compound	symmetry	method	result
rhombohedral Nb3Sb(PO4)6	R3, rhombohedral	r2SCAN meta-GGA	largest longitudinal e 0.53 C/m²; largest longitudinal d 9.0 pC/N; largest shear d 18.3 pC/N; size of hydrostatic d 1.7 pC/N; largest longitudinal g 67.4 mV m/N; largest thickness coupling k2 1.9 %
orthorhombic ordered Mg0.5Cd0.5S	Pna21, orthorhombic	r2SCAN meta-GGA	largest longitudinal e 0.49 C/m²; largest longitudinal d 10.0 pC/N; largest shear d 14.3 pC/N; size of hydrostatic d 0.0 pC/N; largest longitudinal g 130 mV m/N; largest thickness coupling k2 3.6 %
Mg4P6ON12	I-43m	r2SCAN meta-GGA	largest longitudinal e 0.23 C/m²; largest longitudinal d 1.2 pC/N; largest shear d 2.0 pC/N; size of hydrostatic d 0.0 pC/N; largest longitudinal g 17.3 mV m/N; largest thickness coupling k2 0.3 %
Sr2Ca2BiSbO	I4mm	r²SCAN+rVV10 and r²SCAN	largest longitudinal e 0.37 C/m²; largest longitudinal d 4.8 pC/N; largest shear d 4.6 pC/N; size of hydrostatic d 2.5 pC/N; largest longitudinal g 27.3 mV m/N; largest thickness coupling k2 0.9 %
monoclinic AgCrTiS4	Cm, monoclinic	r²SCAN and PBEsol+U	largest longitudinal e 1.27 C/m²; size of hydrostatic d 4.6 pC/N; largest thickness coupling k2 1.7 %; largest clamped film e31f 2.20 C/m²; largest harvesting figure 5.2 GPa
monoclinic InSbSe	Cm, monoclinic	r²SCAN+rVV10 and r²SCAN	largest longitudinal e 0.29 C/m²; largest longitudinal d 11.0 pC/N; largest shear d 13.9 pC/N; size of hydrostatic d 10.9 pC/N; largest longitudinal g 140 mV m/N; largest thickness coupling k2 3.7 %
orthorhombic BiO(NO3)	Aem2, orthorhombic	r²SCAN+rVV10 and r²SCAN	largest longitudinal e 1.85 C/m²; largest longitudinal d 24.3 pC/N; largest shear d 39.1 pC/N; size of hydrostatic d 23.6 pC/N; largest longitudinal g 110 mV m/N; largest thickness coupling k2 21.4 %
CaLaCrTiO6	Pc	r²SCAN+U and HSE06	largest longitudinal e 0.35 C/m²; largest longitudinal d 2.0 pC/N; largest shear d 2.8 pC/N; size of hydrostatic d 0.4 pC/N; largest longitudinal g 8.2 mV m/N; largest thickness coupling k2 0.2 %